| crystal | space group | method | largest principal hole effective mass [m_e] | hole density-of-states effective mass [m_e] | valence-band effective DOS at 300 K [cm⁻³] |
|---|---|---|---|---|---|
| Rh2WO6 | P42/mnm | HSE06 with spin–orbit coupling | 2.7 | 5.5 | 3.3e+20 |